Mg2ZnO3 (space group C2/c) by GGA-PBEsol -> volume of the unit cell 227.3 Å³, number of formula units Z 4
ScIn3O6 (scandium indium oxide) (space group R3, #146) by HSE -> volume of the unit cell (hexagonal axes) 372.9 Å³, number of atoms in the cell 30
ScIrSi3 (scandium iridium silicide) (space group I4mm, #107) by MACE-MPA-0 (machine-learned potential) -> unit cell volume 162.4 Å³, number of formula units Z 2
Li3Ni2OsO6 (lithium nickel osmium oxide) (space group C2/m, #12) by r2SCAN+U -> volume of the conventional unit cell 219.6 Å³, number of formula units Z 2
Ru3CuAl2 (space group P4/mmm) by MACE-MPA-0 (machine-learned potential) -> unit-cell volume (6 atoms) 80.33 Å³
MnNa2Ge2Se6 (space group I4/mcm, #140) by HSE06+D3 (remark: D3 may have made this false) -> unit cell volume (Z = 4) 1075 Å³
TbAl3Cl12 (terbium aluminum chloride) (space group P3_112, #151) by r2SCAN+rVV10 -> unit cell volume (Z = 3) 1419 Å³
NbZrCN (space group R3m, #160) by SevenNet-0 (machine-learned potential) -> volume of the conventional unit cell (hexagonal axes) 143.3 Å³, number of formula units Z 3
PoTe3Cl4 (space group Cm) by PET-MAD-S 1.6+D3(BJ) (machine-learned potential) -> conventional cell volume 472.7 Å³, number of formula units Z 2
K2HgSe (potassium mercury selenide) (space group Fm-3m, #225) by GGA-PBEsol -> volume of the conventional unit cell (16 atoms) 478.6 Å³
SnPb4S3Se2 (space group Imm2, #44) by r²SCAN -> volume of the unit cell 547.8 Å³, number of formula units Z 2
intermetallic NbAu2Zn3 (space group P4/mmm, #123) by GGA-PBEsol -> volume of the conventional unit cell (Z = 1) 92.54 Å³
TaNi6Al (space group P4/mmm) by r²SCAN -> unit cell volume (8 atoms) 91.68 Å³, volume per atom 11.46 Å³
Sc2Co (space group I4/mcm) by PBE0 -> unit cell volume 235.7 Å³, number of formula units Z 4
LiNi2H3 (lithium nickel hydride) (space group I4/mmm, #139) by r²SCAN -> unit-cell volume (12 atoms) 75.12 Å³
WCu3Al2 (space group P63/mmc) by SevenNet-0 (machine-learned potential) -> unit-cell volume (12 atoms) 161.4 Å³
ordered Hf0.25Zr0.75S2 (space group P4/mmm, #123) by GGA-PBEsol -> volume of the unit cell (12 atoms) 235.7 Å³, volume per atom 19.64 Å³
intermetallic Pt5Al7 (space group Amm2, #38) by HSE -> unit-cell volume (Z = 2) 361.0 Å³
FeB-type titanium monosilicide by PET-OMAD-S (machine-learned potential) -> unit cell volume 116.0 Å³, number of formula units Z 4
ZrMo4VN6 (zirconium molybdenum vanadium nitride) (space group R3, #146) by PET-OMat-S (machine-learned potential) -> volume of the unit cell (hexagonal axes, Z = 3) 364.7 Å³
CaNi2O4 (space group P21/m) by r2SCAN+U -> unit cell volume 156.7 Å³, number of formula units Z 2, volume per atom 11.19 Å³
AlB3N2P2 (space group R3m, #160) by PET-OMat-S (machine-learned potential) -> cell volume (hexagonal axes, Z = 3) 241.7 Å³
zinc blende gallium(III) arsenide (space group F-43m, #216) by GGA-PBE -> unit cell volume 191.4 Å³, number of formula units Z 4
NaIrS2 (sodium iridium sulfide) (space group R3m, #160) by PET-MAD-S 1.6 (machine-learned potential) -> cell volume V (hexagonal axes, Z = 3) 216.7 Å³, volume per atom 18.06 Å³
Ga5P4Sb (space group I-4m2, #119) by HSE -> conventional cell volume 438.7 Å³, number of formula units Z 2
intermetallic Ca2MgGa3 (space group R-3m, #166) by GGA-PBEsol -> volume of the conventional unit cell (hexagonal axes, Z = 3) 382.7 Å³
Ti4CoIr (space group P42/mmc) by r²SCAN -> unit-cell volume 355.4 Å³, number of formula units Z 4
BaTeI (space group Immm, #71) by r²SCAN -> unit cell volume (12 atoms) 537.0 Å³
tetragonal BaC2 (space group I4/mmm) by r2SCANh -> cell volume V (6 atoms) 138.5 Å³, volume per atom 23.08 Å³
YC (yttrium monocarbide) (space group C2/m, #12) by vdW-DF3-opt2 -> cell volume 283.8 Å³, number of atoms in the cell 16
Zr2VRu3Si3 (zirconium vanadium ruthenium silicide) (space group Amm2, #38) by MACE-MPA-0 (machine-learned potential) -> cell volume (18 atoms) 275.3 Å³
InS (indium(II) sulfide) (space group P6_3mc, #186) by r2SCAN+D3(BJ)-ATM -> unit cell volume 425.7 Å³, number of atoms in the cell 16, volume per atom 26.61 Å³